BaAu<sub>4</sub>As<sub>2</sub> (C2/m, No. 12)
functional: r2SCAN meta-GGA
unit cell volume: 346.3 Å³
number of atoms in the cell: 14

zincblende zinc(II) selenide (F-43m, No. 216)
functional: HSE06 hybrid DFT
unit cell volume: 185.7 Å³
number of formula units Z: 4
volume per atom: 23.21 Å³